Q: What does PBE+D4 give for NaAg₂PS₄ (I-4, no. 82)?
A: The volume of the conventional unit cell is 356.5 Å³ and the number of formula units Z is 2.

Q: What does HISS give for LuSi (lutetium silicide) (Cmcm, no. 63)?
A: The cell volume V (8 atoms) is 159.3 Å³ and the volume per atom is 19.92 Å³.

Q: What does r2SCAN+rVV10 give for MgMnS₂ (magnesium manganese sulfide) (Pmma, no. 51)?
A: The volume of the unit cell is 138.3 Å³ and the number of formula units Z is 2.

Q: What does GGA-PBEsol give for rock-salt GaAs (Fm-3m)?
A: The unit cell volume is 150.4 Å³ and the number of atoms in the cell is 8.

Task: estimate the r2SCAN+rVV10 result for MgInSbTe (Pca21).
Answer: unit cell volume 546.7 Å³ and number of formula units Z 4

Task: estimate the GGA-PBE result for TaNbS₅ (tantalum niobium sulfide) (P2₁/m, no. 11).
Answer: unit cell volume 423.7 Å³, number of atoms in the cell 14 and volume per atom 30.26 Å³

Q: What does r²SCAN give for La₆MoO₁₂ (lanthanum molybdenum oxide) (R-3, no. 148)?
A: The unit cell volume (hexagonal axes) is 912.0 Å³ and the number of formula units Z is 3.

Task: estimate the r²SCAN result for zinc-blende HgTe.
Answer: unit cell volume (8 atoms) 283.4 Å³

Q: What does r²SCAN give for AlP (aluminum phosphide) (P-6m2, no. 187)?
A: The unit cell volume is 33.26 Å³ and the number of formula units Z is 1.

Q: What does PET-MAD-S 1.6 (machine-learned potential) give for ZnGeSe (P3m1, no. 156)?
A: The unit cell volume is 58.49 Å³, the number of formula units Z is 1 and the volume per atom is 19.50 Å³.

Task: estimate the GGA-PBEsol result for Pb2GeSn (Pmm2).
Answer: unit cell volume 278.2 Å³, number of atoms in the cell 8 and volume per atom 34.78 Å³

Task: estimate the rev-vdW-DF2 result for EuPO₄ (P2₁/c, no. 14).
Answer: unit-cell volume (24 atoms) 289.4 Å³

Q: What does SevenNet-0 (machine-learned potential) give for CuAsC₂O₆ (R-3, no. 148)?
A: The volume of the conventional unit cell (hexagonal axes, Z = 3) is 313.2 Å³.

Task: estimate the MS0 result for intermetallic VWIrCu (Pmmm, no. 47).
Answer: cell volume (4 atoms) 53.47 Å³

Q: What does GFN1-xTB (tight binding) give for CoNi2Si3 (P4/mmm) (remark: doubtful: it relaxed to a cell whose proportions differ from the given one's by over 8%)?
A: The volume of the conventional unit cell is 72.35 Å³ and the number of formula units Z is 1.

Q: What does r2SCAN+rVV10 give for Ra2Hg2Pb (Immm)?
A: The cell volume is 363.6 Å³, the number of formula units Z is 2 and the volume per atom is 36.36 Å³.

Task: estimate the HSEsol+SOC result for Ca₂Au₂PSb (P3m1, no. 156).
Answer: cell volume 134.7 Å³ and number of formula units Z 1

Task: estimate the CHGNet 0.3.0 (machine-learned potential) result for LuOs₃B₂ (lutetium osmium boride) (P6/mmm, no. 191).
Answer: unit cell volume 79.85 Å³ and number of atoms in the cell 6

Task: estimate the r2SCAN+rVV10 result for Cs4Sc6CCl13 (I41/amd).
Answer: unit cell volume 2367 Å³, number of formula units Z 4 and volume per atom 24.66 Å³

Q: What does LDA give for SbTeBr (P3m1, no. 156)?
A: The unit-cell volume is 92.13 Å³, the number of formula units Z is 1 and the volume per atom is 30.71 Å³.

Q: What does r²SCAN give for NaLiCoN (sodium lithium cobalt nitride) (Pmmm, no. 47)?
A: The cell volume is 68.96 Å³ and the number of formula units Z is 1.

Q: What does GGA-PBEsol give for intermetallic Ti₄Rh₅Ni (P4/mmm, no. 123)?
A: The unit cell volume (10 atoms) is 139.8 Å³ and the volume per atom is 13.98 Å³.

Task: estimate the LDA result for Al₃In₅N₄P₄ (Cm, no. 8).
Answer: unit cell volume 563.1 Å³ and number of atoms in the cell 32

Task: estimate the r²SCAN result for Sr₂Sb₂O₂Se₃ (C2/m, no. 12).
Answer: unit cell volume (Z = 2) 431.3 Å³